Zr3Ti2Cu3 (Immm) by r²SCAN => energy above hull 65 meV/atom, cohesive energy 4.83 eV/atom, states at Fermi level 0.87 per eV per atom, unenhanced Sommerfeld coefficient 16.32 mJ/(mol K²), density 6.71 g/cm³
CaMnRhP2 (I-4m2) by PBEsol+DMFT => electronic heat capacity coefficient γ 6.255 mJ/(mol K²)
Hf2TiC2 (C2/m) by r²SCAN => energy above hull 50 meV/atom, cohesive energy 7.40 eV/atom, states at Fermi level 0.33 per eV per atom, unenhanced Sommerfeld coefficient 3.90 mJ/(mol K²), density 10.16 g/cm³, formation energy with spin-orbit coupling -0.871 eV/atom
KPb2IrO6 (Pnnm) by r²SCAN => energy above hull 31 meV/atom, cohesive energy 4.23 eV/atom, states at Fermi level 0.19 per eV per atom, unenhanced Sommerfeld coefficient 4.5 mJ/(mol K²), density 8.23 g/cm³, formation energy with spin-orbit coupling -1.115 eV/atom
Ca5Sn (Cmmm) by r²SCAN => energy above hull 87 meV/atom, cohesive energy 2.58 eV/atom, states at Fermi level 0.59 per eV per atom, unenhanced Sommerfeld coefficient 8.40 mJ/(mol K²), density 2.53 g/cm³, formation energy with spin-orbit coupling -0.296 eV/atom
CoInCrS3 (P21/m) by r²SCAN => energy above hull 153 meV/atom, cohesive energy 3.88 eV/atom, states at Fermi level 0.14 per eV per atom, unenhanced Sommerfeld coefficient 1.92 mJ/(mol K²), density 4.50 g/cm³
ZrTiIr (Imma) by PBEsol+DMFT => electronic heat capacity coefficient γ 6.111 mJ/(mol K²)
HfNi5Ge (P4/mmm) by r²SCAN => energy above hull 76 meV/atom, cohesive energy 5.13 eV/atom, states at Fermi level 0.22 per eV per atom, unenhanced Sommerfeld coefficient 3.64 mJ/(mol K²), density 10.06 g/cm³, formation energy with spin-orbit coupling -0.343 eV/atom
Ag2SnSe3 (Imm2) by r2SCAN+rVV10 => energy above hull 34 meV/atom, cohesive energy 3.24 eV/atom, states at Fermi level 0.03 per eV per atom, unenhanced Sommerfeld coefficient 0.42 mJ/(mol K²), density 5.79 g/cm³, formation energy with spin-orbit coupling -0.248 eV/atom [observed: Ag2SnSe3 (cubic): density = 7.05 g/cm³ (synthesized at 6.5 GPa and 1000 C, X-ray density)]
Nb3Mo2Au (P4/mmm) by r²SCAN => energy above hull 66 meV/atom, cohesive energy 5.76 eV/atom, states at Fermi level 0.93 per eV per atom, unenhanced Sommerfeld coefficient 13.08 mJ/(mol K²), density 10.79 g/cm³, formation energy with spin-orbit coupling -0.105 eV/atom
La2In3Si (Pmm2) by r²SCAN => energy above hull 63 meV/atom, cohesive energy 3.91 eV/atom, states at Fermi level 0.42 per eV per atom, unenhanced Sommerfeld coefficient 6.00 mJ/(mol K²), density 6.54 g/cm³
BiCuS (P1) by r²SCAN => energy above hull 75 meV/atom, cohesive energy 3.21 eV/atom, states at Fermi level 0.09 per eV per atom, unenhanced Sommerfeld coefficient 0.66 mJ/(mol K²), density 7.06 g/cm³, formation energy with spin-orbit coupling -0.145 eV/atom